Calculated properties

Q: What does HSE06 hybrid DFT give for the complex formed by substitutional P on the Se site and substitutional O on the Se site in 2H-Se<sub>2</sub>W?
A: The ε(0/-) − E<sub>v</sub> is 0.12 eV and the E<sub>c</sub> − ε(0/-) is 1.33 eV.

Task: estimate the r2SCAN meta-GGA result for the complex formed by the F interstitial and substitutional C on the N site in wurtzite GaN in P6<sub>3</sub>mc, #186 (remark: C_N–F_i(+1) can rearrange into a lower defect; the host may rearrange around C_N–F_i(+1); C_N–F_i can rearrange into a lower defect).
Answer: ε(+/0) − E<sub>v</sub> 0.33 eV

Task: estimate the r2SCAN with HSE06 band edges result for interstitial Ti in Ag2Ti4O9 in C2/m (remark: further charges may be stable).
Answer: ε(3+/2+) − E<sub>v</sub> 1.36 eV, E<sub>c</sub> − ε(3+/2+) 1.81 eV, ε(2+/+) − E<sub>v</sub> 2.45 eV and E<sub>c</sub> − ε(2+/+) 0.72 eV

Task: estimate the HSE06 hybrid DFT result for substitutional Y on the Al site in w-AlN (remark: at or just beyond a band edge in HSE06).
Answer: ε(0/-) − E<sub>v</sub> 5.86 eV and E<sub>c</sub> − ε(0/-) -0.26 eV

Q: What does HSE06 hybrid DFT give for substitutional Zr on the La site in CClLaN<sub>2</sub> in P2<sub>1</sub>/m, #11?
A: The ε(+/0) − E<sub>v</sub> is 3.25 eV, the E<sub>c</sub> − ε(+/0) is 1.41 eV, the ε(0/-) − E<sub>v</sub> is 3.62 eV, the E<sub>c</sub> − ε(0/-) is 1.04 eV, the ε(-/3-) − E<sub>v</sub> is 3.96 eV and the E<sub>c</sub> − ε(-/3-) is 0.70 eV.

Task: estimate the HSE06 hybrid DFT result for substitutional N on the O site in Au<sub>2</sub>O<sub>4</sub>Sr in I4<sub>1</sub>/a, #88.
Answer: ε(0/-) − E<sub>v</sub> 2.56 eV and E<sub>c</sub> − ε(0/-) 0.70 eV

Task: estimate the DD-RSH-CAM result for interstitial H in Li2SnSe3 in Cc.
Answer: ε(+/-) − E<sub>v</sub> 2.16 eV and E<sub>c</sub> − ε(+/-) 0.72 eV

Task: estimate the HSE06 hybrid DFT result for Se on P's site in fibrous red P in P-1 (site 2i at 0.29 0.37 0.33).
Answer: ε(+/0) − E<sub>v</sub> 1.08 eV, E<sub>c</sub> − ε(+/0) 1.26 eV, ε(0/-) − E<sub>v</sub> 1.83 eV and E<sub>c</sub> − ε(0/-) 0.52 eV

Task: estimate the HSE06 hybrid DFT result for substitutional Tm on the Cu site in AlBr<sub>4</sub>Cu in P-42c, #112 (remark: 4f levels left out).
Answer: ε(2+/+) − E<sub>v</sub> 1.73 eV, E<sub>c</sub> − ε(2+/+) 2.26 eV, ε(+/0) − E<sub>v</sub> 1.89 eV, E<sub>c</sub> − ε(+/0) 2.10 eV, ε(0/2-) − E<sub>v</sub> 3.62 eV and E<sub>c</sub> − ε(0/2-) 0.36 eV

Task: estimate the r2SCAN meta-GGA result for the complex formed by Ga on a lattice site and Ga on a lattice site in diamond cubic Si in Fd-3m, #227.
Answer: ε(0/-) − E<sub>v</sub> 0.27 eV and ε(-/2-) − E<sub>v</sub> 0.66 eV

Q: What does r2SCAN with HSE06 band edges give for Si on P's site in CdSiP2 in I-42d?
A: The ε(+/0) − E<sub>v</sub> is 0.20 eV, the E<sub>c</sub> − ε(+/0) is 1.81 eV, the ε(0/-) − E<sub>v</sub> is 0.82 eV and the E<sub>c</sub> − ε(0/-) is 1.19 eV.

Task: estimate the r2SCAN+rVV10 with HSE06 band edges result for Ni on Zn's site in CsTmZnSe3 in Cmcm (remark: 4f levels left out).
Answer: ε(+/0) − E<sub>v</sub> 0.26 eV, E<sub>c</sub> − ε(+/0) 2.81 eV, ε(0/-) − E<sub>v</sub> 1.51 eV, E<sub>c</sub> − ε(0/-) 1.55 eV, ε(-/2-) − E<sub>v</sub> 2.57 eV and E<sub>c</sub> − ε(-/2-) 0.50 eV